Calculated properties

1. SiGe in P6_3/mmc: PBE unit-cell volume 73.69 Å³, number of formula units Z 2, volume per atom 18.42 Å³
2. MgLaScCd in F-43m: LDA volume of the unit cell 393.2 Å³, number of formula units Z 4, volume per atom 24.58 Å³
3. SrMg5Ni2 in C2/m: PET-OMat-S (machine-learned potential) unit-cell volume (Z = 2) 348.4 Å³
4. Ba2SnRuO6 in P4/mmm: PBEsol unit cell volume (Z = 1) 134.0 Å³, volume per atom 13.40 Å³
5. Cu2SnTe3 in Imm2: PBEsol conventional cell volume 335.5 Å³, number of formula units Z 2
6. 3R beta-In2Se3: PBE unit cell volume (hexagonal axes, Z = 3) 424.5 Å³
7. CoP2 in P21/c: B3LYP cell volume V (Z = 4) 160.7 Å³
8. Pb3ZnSe4 in P4/mmm: HSE06 cell volume (Z = 1) 218.9 Å³
9. Li5BiS4 in R-3m: r²SCAN+D4 cell volume (hexagonal axes) 1085 Å³, number of formula units Z 6
10. PtPdCu3 in Imm2: EAM (force field) cell volume 128.6 Å³, number of formula units Z 2
11. Cr3Si in Fm-3m: SevenNet-0 (machine-learned potential) volume of the conventional unit cell (Z = 4) 180.6 Å³
12. Cs2PuO2Br4 in C2/m: SevenNet-0 (machine-learned potential) volume of the conventional unit cell 638.5 Å³, number of formula units Z 2, volume per atom 35.47 Å³
13. Ag3Cu7 in P4/mmm: PET-MAD-S 1.6 (machine-learned potential) unit cell volume (10 atoms) 132.3 Å³
14. In2BP3 in P3m1: LDA conventional cell volume 121.4 Å³, number of formula units Z 1
15. CdZn3Se2STe in Cmm2: Stillinger-Weber (force field) conventional cell volume 789.0 Å³, number of formula units Z 4
16. CdSO4 in P6_222: r2SCAN cell volume V (18 atoms) 253.3 Å³